- Pu2O2ICl (P4mm): DFT (PBEsol) cell volume V 121.5 Å³, number of atoms in the cell 6, volume per atom 20.24 Å³
- anti-CdCl2-type diyttrium carbide: r2SCAN meta-GGA unit-cell volume (hexagonal axes, 9 atoms) 208.4 Å³
- pirquitasite (silver zinc tin sulfide) (I-4): SevenNet-0 (machine-learned potential) volume of the unit cell (Z = 2) 379.5 Å³
- Ca₂La₄Sn₂CN (I4/mmm): PET-MAD-S 1.6 (machine-learned potential) unit-cell volume 524.8 Å³, number of formula units Z 2, volume per atom 26.24 Å³
- wurtzite indium phosphide (P6₃mc): DFT-LDA unit cell volume (Z = 2) 98.61 Å³
- NaFeCr2O8 (C2/m): r2SCAN+U volume of the unit cell 320.9 Å³, number of atoms in the cell 24
- Ca₂ZrPbO₆ (P4/mmm): MACE-MPA-0 (machine-learned potential) cell volume V 148.5 Å³, number of formula units Z 1
- Sr₂TiRuO₆ (I4/m): DFT (PBE) volume of the unit cell (20 atoms) 246.0 Å³
- Ti₅MoMn₄ (P4/mmm): r2SCAN meta-GGA cell volume V 150.7 Å³, number of atoms in the cell 10
- antimony sulfobromide (Pnma): r2SCAN meta-GGA unit cell volume (12 atoms) 340.0 Å³, volume per atom 28.33 Å³
- KNaNiF₄ (Fmm2): r2SCAN meta-GGA unit cell volume (28 atoms) 385.3 Å³
- barium hexafluoronickelate(IV) (R-3m): r2SCAN meta-GGA volume of the unit cell (hexagonal axes, Z = 3) 321.9 Å³, volume per atom 13.41 Å³
- NaHgPO4 (Cmcm): r2SCAN meta-GGA volume of the unit cell (28 atoms) 355.6 Å³
- tin dioxide (P3₁21): DFT-LDA volume of the conventional unit cell 128.3 Å³, number of formula units Z 3, volume per atom 14.25 Å³
- NaN3 (R-3m): DFT (PBEsol) unit cell volume (hexagonal axes, 12 atoms) 174.8 Å³
- CF4 (C2/c): r2SCAN+rVV10 unit cell volume (20 atoms) 236.4 Å³
- Ga₃AlNSb₃ (Pmm2): SCAN+rVV10 cell volume (Z = 1) 188.1 Å³, volume per atom 23.51 Å³
- Na₈SF₆ (R-3): HSE06 hybrid DFT cell volume V (hexagonal axes) 720.3 Å³, number of formula units Z 3
- NaSr₆Ni₈Ir₂Zn₃Si₂ (P-3m1): r2SCAN+rVV10 cell volume 481.8 Å³, number of atoms in the cell 22, volume per atom 21.90 Å³
- Cd3HgSSeTe2 (Amm2): PET-OMAD-S (machine-learned potential) conventional cell volume 484.6 Å³, number of atoms in the cell 16
- RbBaCO₃F (P-6m2): r2SCAN meta-GGA unit cell volume 133.6 Å³, number of atoms in the cell 7, volume per atom 19.09 Å³
- SrMgCuSi₂ (I-4m2): r2SCAN+D3(BJ)-ATM unit cell volume 193.5 Å³, number of atoms in the cell 10
- anti-CdI2-type Ti2O (P-3m1): MACE-MPA-0 (machine-learned potential) unit cell volume (3 atoms) 36.46 Å³, volume per atom 12.15 Å³
- Lu₃TaO₄N₂ (P1): HSE06 hybrid DFT volume of the conventional unit cell 131.5 Å³, number of formula units Z 1
- Sr2InNpO6 (P21/c): r2SCAN+U cell volume 292.4 Å³, number of atoms in the cell 20
- SrLiSeF (P4/nmm): PET-MAD-S 1.6 (machine-learned potential) unit cell volume (8 atoms) 153.3 Å³, volume per atom 19.16 Å³
- Pd₂Ni₁₂CuAg (Cmmm): r2SCAN meta-GGA cell volume 373.2 Å³, number of formula units Z 2
- TaNbO₅ (C2/m): SevenNet-l3i5+D3(BJ) (machine-learned potential) unit cell volume 396.2 Å³, number of atoms in the cell 28, volume per atom 14.15 Å³
- CuGaAsBr (I212121): PET-MAD-S 1.6 (machine-learned potential) unit cell volume 378.1 Å³, number of atoms in the cell 16
- ReTeS (F-43m): r2SCAN meta-GGA unit cell volume (48 atoms) 1042 Å³, volume per atom 21.70 Å³
- KBrCl₂ (R-3m): DFT-LDA unit cell volume (hexagonal axes, 12 atoms) 303.0 Å³
- Ta₂W₃ (R-3m): EAM (force field) volume of the conventional unit cell (hexagonal axes) 248.7 Å³, number of formula units Z 3, volume per atom 16.58 Å³